- Mg3ZnO4 (P-6m2), -0.75% biaxial strain in the (0001) plane: DFT-PBEsol E(ε) − E(0) 1.211 meV/atom, average in-plane stress (tensile positive) -1.962 GPa
- tetragonal SrCu2SiS4 (I-42m, No. 121), (001) in-plane biaxial strain of +2.4%: SevenNet-0 (machine-learned potential) E(ε) − E(0) 4.873 meV/atom, average in-plane stress (tensile positive) 1.714 GPa
- rhombohedral Pb2CdSn2S5 (R-3m, No. 166), (0001) in-plane biaxial strain of -0.75%: WC E(ε) − E(0) 0.783 meV/atom, average in-plane stress (tensile positive) -0.686 GPa
- tetragonal SiGe4C3 (I-42m, No. 121), (100) in-plane biaxial strain of +4.5%: DFT-PBEsol E(ε) − E(0) 43.57 meV/atom, average in-plane stress (tensile positive) 10.48 GPa
- trigonal ordered Ga0.25Al0.75N (P3m1, No. 156), uniaxially strained by +2.4% along [0001]: PET-MAD-S 1.6 (machine-learned potential) E(ε) − E(0) 6.431 meV/atom, axial stress under uniaxial loading (tensile positive) 8.103 GPa
- tetragonal CoNi4Ag3 (P4mm, No. 99), (100) in-plane biaxial strain of +1.5%: EAM (force field) E(ε) − E(0) 2.011 meV/atom, average in-plane stress (tensile positive) 1.504 GPa
- tetragonal LaSc4 (I4/mmm, No. 139), uniaxially strained by +2.4% along [001]: SevenNet-l3i5 (machine-learned potential) E(ε) − E(0) 2.232 meV/atom, axial stress under uniaxial loading (tensile positive) 1.162 GPa
- monoclinic Ag3LaGa2O6 (C2/m, No. 12), uniaxially strained by +1% along [100]: PET-OMat-S (machine-learned potential) E(ε) − E(0) 0.565 meV/atom, axial stress under uniaxial loading (tensile positive) 1.246 GPa
- anatase TiO2 (I41/amd), +1% uniaxial strain along [110]: PET-MAD-S 1.6 (machine-learned potential) E(ε) − E(0) 0.580 meV/atom, axial stress under uniaxial loading (tensile positive) 1.638 GPa
- trigonal SnPt2S2Se4 (P3m1, No. 156), uniaxially strained by -2.4% along [1-100]: r2SCAN+D3(BJ) E(ε) − E(0) 4.882 meV/atom, axial stress under uniaxial loading (tensile positive) -2.970 GPa
- tetragonal SrLu2S2H4 (I4/mmm, No. 139), uniaxially strained by -0.5% along [100]: DFT-PBEsol E(ε) − E(0) 0.162 meV/atom, axial stress under uniaxial loading (tensile positive) -0.739 GPa
- monoclinic Sr4GeTeI2 (P2/m, No. 10), +3% uniaxial deformation along [100], cell otherwise fixed: DFT-r2SCAN E(ε) − E(0) 4.865 meV/atom, axial stress under uniaxial loading (tensile positive) 1.305 GPa